DFT results

| Formula | Symmetry | Case | Theory | Result | observed |
|---|---|---|---|---|---|
| K1 Mg2 O24 Si8 V4 | P2/m, No. 10 | - | DFT (r2SCAN) | modulus of elasticity in shear 27 GPa; tensile modulus 71 GPa | - |
| Ca1 Ge2 Zn2 | I4/mmm, No. 139 | same cell size and shape as CaCu2Zn2 | DFT (r2SCAN) | average nearest-neighbour interatomic distance 2.570 Å; mean distance between the germanium site and the 5 closest atoms 2.452 Å | - |
| Ta2VO6 | P42/mnm | (100) surface, ending in 2 O over O, from the bulk band edges | r²SCAN+U | CBM depth below vacuum 5.04 eV | - |
| Au1 Cs1 K1 P1 | Ama2, No. 40 | same cell size and shape as RbKAuP | DFT-PBEsol | lowest q = 0 optical phonon frequency ν_opt (minus sign if imaginary) 47.21 cm-1 | - |
| MgAgAu2 | I-4m2 | - | DFT (r2SCAN) | elastic stiffness constant C11 140 GPa; elastic stiffness constant C12 100 GPa; elastic stiffness constant C13 100 GPa; elastic stiffness constant C33 142 GPa; elastic stiffness constant C44 46.2 GPa; elastic stiffness constant C66 48.6 GPa | - |
| o-HfO2 | Pca21, No. 29 | (001) biaxial strain, ε = -2% | DFT-PBEsol | lowest q = 0 optical phonon frequency ν_opt (minus sign if imaginary) 125.4 cm-1; directionally averaged lattice thermal conductivity κL at room temperature 13.98 W/m·K; κl,avg (300 K, no isotope scattering) 14.03 W/m·K | unstrained HfO2 (phase not stated): thermal conductivity = 1.73 W/(m K) (ceramic, density 9.0 g/cm3) |
| S1 Se2 Te1 Zr2 | P3m1, No. 156 | - | BEEF-vdW | formation energy per atom -1.29 eV/atom | - |
| As2 Fr2 Mn1 Na1 | Ibam, No. 72 | - | r²SCAN+rVV10 | Vzz at the Mn nucleus -1.74 ×10²¹ V/m²; ηQ(Mn) 0.58; unsigned quadrupole coupling constant (QCC) of Mn 13.9 MHz; maximum manganese nuclear quadrupole resonance (NQR) frequency 3.93 MHz; Vzz at the As nucleus 4.69 ×10²¹ V/m²; ηQ(As) 0.87 | - |